Simulation summary

Formula; Space group; Functional; Result; experiment
NbZnLaBaO₆; P1; r2SCAN; "shear modulus 60.0 GPa; Young's modulus 158 GPa; Poisson ratio 0.32; density 6.65 g/cm³; hydrostatic bulk modulus 144 GPa; universal anisotropy index 0.62"; -
Mn-Pd-Hg compound MnPd₅Hg₂; C2/m; r2SCAN; "shear modulus 41 GPa; Young's modulus 112 GPa"; -
NiFe(PO4)2; R3; r2SCAN+U; "shear modulus 47.8 GPa; Young's modulus 124 GPa; Poisson ratio 0.30; density 3.56 g/cm³; hydrostatic bulk modulus 103 GPa; universal anisotropy index 0.12"; -
copper titanium tantalum oxide (Cu₃Ti₂Ta₂O₁₂); C2/m; r2SCAN; "shear modulus 115 GPa; Young's modulus 296 GPa; Poisson ratio 0.29; density 6.79 g/cm³; hydrostatic bulk modulus 233 GPa; universal anisotropy index 0.42"; -
Ca-Rh-In compound Ca₂Rh₂In; P4/mbm; r2SCAN; "shear modulus 35.4 GPa; Young's modulus 92.3 GPa; Poisson ratio 0.30; density 6.19 g/cm³; hydrostatic bulk modulus 77.0 GPa; universal anisotropy index 0.24"; -
MgAl2TeS6; C2/c; r2SCAN; "shear modulus 27.6 GPa; Young's modulus 70.8 GPa; Poisson ratio 0.28; density 3.06 g/cm³; hydrostatic bulk modulus 53.6 GPa; universal anisotropy index 0.25"; -
Hf₂Se₃S; P3̄m1; r2SCAN+rVV10; "shear modulus 25.0 GPa; Young's modulus 60.8 GPa; Poisson ratio 0.21; density 7.05 g/cm³; hydrostatic bulk modulus 28.2 GPa; universal anisotropy index 4.4"; -
yttrium gallium selenide (Y₃GaSe₆); Cmc2₁; r2SCAN+rVV10; "shear modulus 28.5 GPa; Young's modulus 73.7 GPa; Poisson ratio 0.29; density 5.22 g/cm³; hydrostatic bulk modulus 59.6 GPa; universal anisotropy index 0.45"; -
zinc iron gallium oxide (Zn₇FeGaO₁₀); R3m; r2SCAN+U; "shear modulus 45 GPa; Young's modulus 123 GPa"; -
Sc4C2Bi; R-3m; r2SCAN; "shear modulus 45.8 GPa; Young's modulus 118 GPa; Poisson ratio 0.28; density 5.28 g/cm³; hydrostatic bulk modulus 88.7 GPa; universal anisotropy index 1.9"; -
zinc palladium fluoride (ZnPdF₆); R3̄; r2SCAN; "shear modulus 29.6 GPa; Young's modulus 71.8 GPa; Poisson ratio 0.21; density 4.91 g/cm³; hydrostatic bulk modulus 38.0 GPa; universal anisotropy index 2.5"; density = 4.9 g/cm³ (LiSbF6 type, X-ray)
orthorhombic lithium thiogallate; -; r2SCAN; "shear modulus 24 GPa; Young's modulus 62 GPa"; -